Calculated properties

Cs2GaTiI6 (Immm)
functional: r²SCAN+U+rVV10
magnitude of the Ga quadrupole coupling constant: 1.03 MHz
max. NQR freq. (Ga): 0.518 MHz
main component Vzz of the EFG tensor at Ti: 7.99 ×10²¹ V/m²
titanium electric field gradient (EFG) asymmetry parameter: 0.07
magnitude of the Ti quadrupole coupling constant: 47.7 MHz
max. NQR freq. (Ti): 10.2 MHz

Sr2LaCu2GaO7 (Ima2)
functional: r2SCAN meta-GGA
magnitude of the La quadrupole coupling constant: 60.3 MHz
max. NQR freq. (La): 12.9 MHz
main component Vzz of the EFG tensor at Cu: -8.55 ×10²¹ V/m²
copper electric field gradient (EFG) asymmetry parameter: 0.04
magnitude of the Cu quadrupole coupling constant: 45.5 MHz
max. NQR freq. (Cu): 22.8 MHz

K3NaMg2Cl8 (P-3m1)
functional: r²SCAN+rVV10
magnitude of the Mg quadrupole coupling constant: 6.13 MHz
max. NQR freq. (Mg): 1.84 MHz

Pt5InBi (P4/mmm)
functional: r2SCAN meta-GGA
magnitude of the Bi quadrupole coupling constant: 109 MHz
max. NQR freq. (Bi): 18.1 MHz

CaMnSn (P4/nmm)
functional: r2SCAN meta-GGA
magnitude of the Mn quadrupole coupling constant: 3.77 MHz
max. NQR freq. (Mn): 1.13 MHz
main component Vzz of the EFG tensor at Sn: 1.83 ×10²¹ V/m²
tin electric field gradient (EFG) asymmetry parameter: 0.00

CaGaP (Pnma)
functional: r2SCAN meta-GGA
magnitude of the Ga quadrupole coupling constant: 29.1 MHz
max. NQR freq. (Ga): 15.2 MHz
main component Vzz of the EFG tensor at P: 7.20 ×10²¹ V/m²
phosphorus electric field gradient (EFG) asymmetry parameter: 0.35

ZnInSnSe4 (Imma)
functional: r²SCAN+rVV10
magnitude of the In quadrupole coupling constant: 31.0 MHz
max. NQR freq. (In): 5.11 MHz
main component Vzz of the EFG tensor at Sn: 0.95 ×10²¹ V/m²
tin electric field gradient (EFG) asymmetry parameter: 0.44

MgAu5Zn (P4/mmm)
functional: r2SCAN meta-GGA
magnitude of the Zn quadrupole coupling constant: 4.82 MHz
max. NQR freq. (Zn): 1.45 MHz

BiNbO4 (I4_1/a)
functional: r2SCAN meta-GGA
magnitude of the Nb quadrupole coupling constant: 61.2 MHz
max. NQR freq. (Nb): 10.2 MHz
main component Vzz of the EFG tensor at O: -2.69 ×10²¹ V/m²
oxygen electric field gradient (EFG) asymmetry parameter: 0.25
magnitude of the O quadrupole coupling constant: 1.67 MHz
max. NQR freq. (O): 0.494 MHz

Hf6O (P-31m)
functional: r2SCAN meta-GGA
magnitude of the O quadrupole coupling constant: 0.145 MHz
max. NQR freq. (O): 0.044 MHz

K2Na2Nd4Nb2O13 (C2/c)
functional: r2SCAN meta-GGA
magnitude of the Na quadrupole coupling constant: 1.61 MHz
max. NQR freq. (Na): 0.806 MHz
main component Vzz of the EFG tensor at Nb: 9.07 ×10²¹ V/m²
niobium electric field gradient (EFG) asymmetry parameter: 0.77
magnitude of the Nb quadrupole coupling constant: 70.2 MHz
max. NQR freq. (Nb): 11.1 MHz

Mn2AsPO7 (Cm)
functional: r²SCAN+U
magnitude of the As quadrupole coupling constant: 135 MHz
max. NQR freq. (As): 67.5 MHz
main component Vzz of the EFG tensor at P: 5.47 ×10²¹ V/m²
phosphorus electric field gradient (EFG) asymmetry parameter: 0.03